| crystal | space group | functional | result |
|---|---|---|---|
| Rb2NaNbSe4 | Fddd | r2SCAN+rVV10 | energy above hull 39 meV/atom; cohesive energy 3.79 eV/atom; density 3.65 g/cm³ |
| Sr3In2O6 | I4/mmm | DFT (r2SCAN) | energy above hull 81 meV/atom; cohesive energy 4.90 eV/atom; density 5.65 g/cm³ |
| HgNiOsO6 | P312 | r2SCAN+U | energy above hull 113 meV/atom; density 8.32 g/cm³; formation energy with spin-orbit coupling -0.897 eV/atom |
| Cs4CaNp3O12 | Im-3m | r2SCAN+U | energy above hull 32 meV/atom; density 7.24 g/cm³ |